First-principles data

Compound	Space group	Method	ΔH<sub>f</sub> [eV/atom]	experiment
MoSn<sub>5</sub>	I4/mcm	r²SCAN	0.1	-
Ti3Ag	P4/nmm	r²SCAN	0.0	-
lead sesquioxide (Pb<sub>2</sub>O<sub>3</sub>)	P2<sub>1</sub>/c	r²SCAN+rVV10, corrected for spin-orbit coupling	-1.0	formation enthalpy = -491.7 kJ/mol (298 K)
Ag2InGaSe4	I-4	r²SCAN	-0.5	-